Calculated properties

rhombohedral neodymium aluminate, element: O, temperature: 1200, vacancies: 2 by PET-OMat corrected by r2SCAN+U, by classical dynamics (remark: from simulated cells that differ widely) → base-10 logarithm of the oxygen tracer diffusivity D* (or its upper bound) at 1200 K and 2% vacancies on the O sublattice, by MD using a DFT-corrected machine-learning potential -7.03 cm²/s, logarithm of the oxygen ion conductivity (or its upper limit) at 1200 K with 2% vacancies on the oxygen sublattice -1.60 log₁₀ of S/cm, activation energy for O diffusion with 2% O vacancies from MD with a DFT-corrected potential 0.61 eV